## Ba2SrCaPt in P4/mmm
r²SCAN results
wavelength (dip in reflectance): 450 nm
reflectance (dip in reflectance): 23 %

## TiCo4Al3 in I4/mmm
r²SCAN results
mean Bader basin volume (Ti): 8.9 Å³
mean Bader basin volume (Co): 17.3 Å³
mean Bader basin volume (Al): 5.6 Å³